DFT results

With r²SCAN+rVV10 and r²SCAN, we obtain for AsSbSr₂Zn (Cmc2₁) a C11 of 110 GPa, a C12 of 28.8 GPa, a C13 of 17.8 GPa, a C22 of 71.8 GPa, a C23 of 18.5 GPa and a C33 of 63.1 GPa.

With r²SCAN, we obtain for CmTaO4 (P2/c) a C44 of 67.0 GPa, a C55 of 71.0 GPa, a C66 of 70.2 GPa, a C15 of 15.6 GPa, a C25 of -14.5 GPa and a C35 of 10.3 GPa.